Crystal & Space group & Functional & Volume [Å³/atom] \\
\hline
N3 P1 W1 & P6̄2m & r²SCAN & 10.2 \\